| crystal | symmetry | theory | result |
|---|---|---|---|
| monoclinic Ni2Pd3 | C2/m | DFT-r2SCAN | cell volume V (Z = 2) 134.5 Å³ |
| MoWC2 | R-3m | DFT-PBEsol | unit cell volume (hexagonal axes) 122.8 Å³; number of formula units Z 3 |
| monoclinic YSc3InN5 | Cm | DFT (LDA) | conventional cell volume (Z = 2) 235.6 Å³ |
| chalcopyrite silver aluminum disulfide | - | DFT-HSE06 | cell volume V 342.4 Å³; number of formula units Z 4; volume per atom 21.40 Å³ |
| monoclinic MgHgPb2S2Se2 | P2/m | DFT-PBEsol | conventional cell volume 189.7 Å³; number of atoms in the cell 8 |
| tetragonal ScIr2NiB | P4/mmm | DFT-HSE06 | unit cell volume (5 atoms) 65.58 Å³; volume per atom 13.12 Å³ |
| calcite-type scandium orthoborate | - | PET-OMAD-S (machine-learned potential) | unit-cell volume (hexagonal axes, Z = 6) 298.3 Å³ |
| cubic Ba2InSbO6 | Fm-3m | DFT-PBE | unit-cell volume (Z = 4) 588.8 Å³ |
| cubic IrMn3N | Pm-3m | SevenNet-0 (machine-learned potential) | cell volume V (Z = 1) 59.34 Å³ |
| CrFeSi | Cmmm | DFT-r2SCAN | unit cell volume 132.2 Å³; number of formula units Z 4 |
| Ba2PbSrO4 | Cmmm | DFT-r2SCAN | volume of the conventional unit cell 310.7 Å³; number of atoms in the cell 16 |
| Cs2WO2Cl4 | Imm2 | DFT-r2SCAN | unit cell volume 519.8 Å³; number of formula units Z 2; volume per atom 28.88 Å³ |
| hexagonal YScCTe | P63mc | DFT-PBEsol | unit-cell volume (Z = 2) 156.7 Å³; volume per atom 19.58 Å³ |
| Heusler Fe2TiAl | - | DFT-r2SCAN | unit cell volume 197.9 Å³; number of atoms in the cell 16 |
| Cs3CuF5 | C2/c | DFT-r2SCAN | unit-cell volume (Z = 4) 814.0 Å³ |
| monoclinic La2Sc4P2S | Cm | r2SCAN+D3(BJ) | unit-cell volume (Z = 2) 407.6 Å³ |
| tetragonal Co2PtPd | P4/nmm | PET-OMat-S (machine-learned potential) | unit-cell volume 106.5 Å³; number of atoms in the cell 8; volume per atom 13.31 Å³ |
| ordered inverse spinel dilithium iron tetrachloride | - | DFT-r2SCAN | volume of the unit cell 555.8 Å³; number of formula units Z 4 |
| monoclinic Rb3DySc2Se6 | C2/m | r2SCAN+rVV10 | unit cell volume (Z = 2) 673.7 Å³ |
| hexagonal Hf5MnSb3 | P63/mcm | DFT-r2SCAN | volume of the conventional unit cell (18 atoms) 365.2 Å³ |
| cubic Fr2KCuF6 | Fm-3m | DFT-r2SCAN | unit-cell volume 743.2 Å³; number of formula units Z 4 |
| CoCd15Sn16As24P8 | P1 | r2SCAN+rVV10 | cell volume (64 atoms) 1725 Å³ |
| zinc blende boron monophosphide | F-43m | DFT-PBE | volume of the unit cell (8 atoms) 94.03 Å³ |
| orthorhombic Rh2S3 (dirhodium trisulfide) | Pbcn | DFT-PBEsol | cell volume V (Z = 4) 305.9 Å³ |
| triclinic PdSeI2 | P-1 | optB86b-vdW | unit cell volume 233.9 Å³; number of atoms in the cell 8 |
| B31 manganese monophosphide | - | PET-OMat-S (machine-learned potential) | cell volume (Z = 4) 96.67 Å³ |
| hexagonal CeZn5 | P6/mmm | PET-OMat-S (machine-learned potential) | cell volume 107.1 Å³; number of atoms in the cell 6 |
| RuCuSn4 | I4/mcm | DFT-r2SCAN | unit cell volume 483.8 Å³; number of atoms in the cell 24; volume per atom 20.16 Å³ |
| tetragonal TaNb2W3 | P4/mmm | PET-OMAD-S (machine-learned potential) | unit cell volume (6 atoms) 99.16 Å³; volume per atom 16.53 Å³ |
| rhombohedral Y3Sc2 | R-3m | PET-OMat-S (machine-learned potential) | unit cell volume (hexagonal axes) 437.3 Å³; number of atoms in the cell 15; volume per atom 29.15 Å³ |
| Pb2HfZrO6 | Fm-3m | SevenNet-0 (machine-learned potential) | unit cell volume (40 atoms) 585.3 Å³ |
| monoclinic PdPtGeSi | Pm | PET-MAD-S 1.6 (machine-learned potential) | unit-cell volume 124.9 Å³; number of atoms in the cell 8; volume per atom 15.62 Å³ |